First-principles data

Task: estimate the r²SCAN result for Zr4Ru7Ge6 [Im-3m].
Answer: mass per unit volume 9.29 g/cm³, formation energy ΔE_cp relative to the most competing phases -10 meV per atom and atomisation energy per atom 5.98 eV per atom

Q: What does r²SCAN+U give for Fe4O16As3 [P-43m]?
A: The mass per unit volume is 2.48 g/cm³.

Task: estimate the r²SCAN+rVV10 result for Y0.38Zn0.36Si0.26O1.45 glass (remark: a learned potential made the glass).
Answer: mass density ρ_m 4.560 g/cm³, elastic modulus 95.084 GPa, mean cation coordination number 5.012, average bond length 2.072 Å and formation energy per atom (E_form) -2.931 eV per atom

Q: What does r²SCAN give for Li2GeIrO6 [P2/c]?
A: The mass per unit volume is 6.23 g/cm³, the formation energy ΔE_cp relative to the most competing phases is 73 meV per atom and the atomisation energy per atom is 4.62 eV per atom.